First-principles data

cubic AgNbO$_3$ was studied in r²SCAN with spin–orbit coupling, where its σ/τ at zero doping and T = 900 K equals 0.00066 ×10¹⁸ per Ω m s.
Within r²SCAN with spin–orbit coupling, triclinic BaSr$_3$Bi$_4$O$_{12}$ (P1) (remark: The undoped crystal's own electrons and holes change the coefficient by 10 μV/K or more up to 10¹⁸ per cm³ at 600 K and up to 10¹⁹ at 900 K, and the second set's often at heavier doping and lower temperature too. Those values, of which some even have their sign reversed, hang on the gap, and on giving electrons and holes the same relaxation time. r2SCAN usually makes a gap too narrow. HSE06 gives these bands a gap of 0.96 eV) is found to have a σ/τ at zero doping and T = 300 K of 7.3e-05 ×10¹⁸ per Ω m s, a σ/τ at zero doping and T = 600 K of 0.039 ×10¹⁸ per Ω m s and a σ/τ at zero doping and T = 900 K of 0.41 ×10¹⁸ per Ω m s.